[r2SCAN+rVV10] rhombohedral Ca2LaNbO6 (R3), (0001)-plane biaxial strain: +2%, cell clamped out of plane: strain energy = 11.57 meV per atom, average in-plane stress (tensile positive) = 6.205 GPa
[r2SCAN+SOC] monoclinic BaNbO6Ta (Cm), uniaxial strain ∥ [001]: +0.75%: strain energy = 0.340 meV per atom, tension-positive uniaxial stress = 0.914 GPa
[PET-OMat-S (machine-learned potential)] Tl2ZrCl4IBr (Cm), +1.5% biaxial strain in the (001) plane: strain energy = 0.540 meV per atom, average in-plane stress (tensile positive) = 0.150 GPa
[SevenNet-l3i5 (machine-learned potential)] Cs2ZrBr5I (I4mm), -1.6% biaxial strain in the (100) plane: strain energy = 1.060 meV per atom, average in-plane stress (tensile positive) = -0.262 GPa
[DFT-PBEsol] tetragonal ordered Cd0.8Zn0.2Se0.2Te0.8 (I-4m2), (001) plane strained biaxially by -1.5%: strain energy = 2.066 meV per atom, average in-plane stress (tensile positive) = -0.707 GPa
[PET-MAD-S 1.6+D3(BJ) (machine-learned potential)] InSe (C2/m), -1.5% biaxial strain in the (100) plane, other dimensions held (remark: doubtful: it relaxed to a cell whose proportions differ from the given one's by over 8%): strain energy = 3.078 meV per atom, average in-plane stress (tensile positive) = -1.262 GPa
[DFT-PBEsol] tetragonal GaN4PZn2 (I-4), (001)-plane biaxial strain: +3%, cell clamped out of plane: strain energy = 23.55 meV per atom, average in-plane stress (tensile positive) = 11.14 GPa
[SevenNet-0 (machine-learned potential)] HfTiRu2 (Fm-3m), -1.2% biaxial strain in the (001) plane: strain energy = 2.701 meV per atom, average in-plane stress (tensile positive) = -2.251 GPa
[DFT-PBEsol] tetragonal ordered Ge0.375Si0.625 (P-4m2), (110) plane strained biaxially by +2.4%: strain energy = 11.12 meV per atom, average in-plane stress (tensile positive) = 3.446 GPa
[DFT-PBEsol] tetragonal ordered Mg0.5Zn0.5SnAs2 (I-4), (100) plane strained biaxially by -1%: strain energy = 1.198 meV per atom, average in-plane stress (tensile positive) = -0.738 GPa
[EAM (force field)] TaW3Cu2 (Cmmm), +3% uniaxial strain along [010], other dimensions held (remark: doubtful: it relaxed to a cell whose proportions differ from the given one's by over 8%): strain energy = 13.42 meV per atom, tension-positive uniaxial stress = 9.140 GPa
[DFT-PBEsol] trigonal BiF6HgLi (P3), uniaxial strain ∥ [0001]: +1%, transverse dimensions constant: strain energy = 0.473 meV per atom, tension-positive uniaxial stress = 1.200 GPa
[r2SCAN+D3(BJ)-ATM] rhombohedral Al4SSb4Zn (R3m), under +1.12% shear between [0001] and [1-100]: strain energy = 0.297 meV per atom, σ_shear = 0.310 GPa
[PBEsol+D3] wurtzite carborundum, uniaxial strain ∥ [11-20]: +1%: strain energy = 1.321 meV per atom, tension-positive uniaxial stress = 4.671 GPa
[SevenNet-l3i5+D3(BJ) (machine-learned potential)] tetragonal strontium aluminum niobate (P4/mmm), uniaxial strain ∥ [001]: +2%: strain energy = 2.861 meV per atom, tension-positive uniaxial stress = 3.717 GPa
[PET-MAD-S 1.6 (machine-learned potential)] rhombohedral ordered ZnS0.2Te0.8 (R3m), under +3.38% shear between [11-20] and [0001]: strain energy = 2.209 meV per atom, σ_shear = 0.777 GPa
[Stillinger-Weber (force field)] Cd4ZnSTeSe3 (C2), +0.8% uniaxial strain along [010]: strain energy = 0.342 meV per atom, tension-positive uniaxial stress = 0.512 GPa
[MACE-MPA-0 (machine-learned potential)] ZnHg4Se2Te3 (I-4m2), -1% biaxial strain in the (001) plane: strain energy = 0.826 meV per atom, average in-plane stress (tensile positive) = -0.400 GPa
[TM] tetragonal Cu2O2Sr (I41/amd), uniaxial strain ∥ [001]: -1%: strain energy = 0.725 meV per atom, tension-positive uniaxial stress = -1.707 GPa
[DFT-r2SCAN] In3Al2PSb4 (R3m), +2% biaxial strain in the (0001) plane: strain energy = 8.153 meV per atom, average in-plane stress (tensile positive) = 2.051 GPa
[DFT-r2SCAN] Al5BNP3As2 (Pm), +2% biaxial strain in the (100) plane: strain energy = 8.597 meV per atom, average in-plane stress (tensile positive) = 3.820 GPa
[DFT (LDA)] orthorhombic Ag2GeHgSe2Te2 (Fmm2), uniaxial strain ∥ [100]: -3%: strain energy = 3.127 meV per atom, tension-positive uniaxial stress = -1.207 GPa
[DFT-r2SCAN] In5GaP5As (P3m1), +2% biaxial strain in the (11-20) plane: strain energy = 8.535 meV per atom, average in-plane stress (tensile positive) = 2.653 GPa
[N12] orthorhombic CdPbSe4Sn2 (Pmmm), under +3.38% shear between [100] and [010]: strain energy = 1.300 meV per atom, σ_shear = 0.496 GPa
[WC] rhombohedral AlAsSZn (R3m), (0001) plane strained biaxially by -3.6%: strain energy = 27.10 meV per atom, average in-plane stress (tensile positive) = -5.889 GPa
[DFT-r2SCAN] cubic AlNTi3 (Pm-3m), uniaxial strain ∥ [001]: +3.6%, transverse dimensions constant: strain energy = 7.450 meV per atom, tension-positive uniaxial stress = 5.257 GPa
[rSCAN] tetragonal ordered Mg0.5Zn0.5BeS2 (P-42m), (001) plane strained biaxially by -1%: strain energy = 1.361 meV per atom, average in-plane stress (tensile positive) = -1.185 GPa
[GFN1-xTB (tight binding)] anatase (titania), (001) plane strained biaxially by -3%: strain energy = 12.71 meV per atom, average in-plane stress (tensile positive) = -6.573 GPa
[DFT (LDA)] tetragonal AgO4VZn (I-4), (100) plane strained biaxially by +0.8%: strain energy = 0.398 meV per atom, average in-plane stress (tensile positive) = 0.546 GPa
[DFT-PBEsol] NaLuO2 (P63/mmc), -2% uniaxial strain along [1-100]: strain energy = 3.753 meV per atom, tension-positive uniaxial stress = -4.575 GPa
[BLYP+D3(BJ)] monoclinic CaGaH5 (P21), (001) plane strained biaxially by +3%: strain energy = 4.629 meV per atom, average in-plane stress (tensile positive) = 2.343 GPa
[N12] monoclinic niobium diarsenide (C2/m), (100) plane strained biaxially by +1.5%: strain energy = 5.954 meV per atom, average in-plane stress (tensile positive) = 3.990 GPa